Calculated properties

Task: estimate the PBEsol result for Si: silicon with 4 C added, structure 6753c7.
Answer: E − E_start -3.35 eV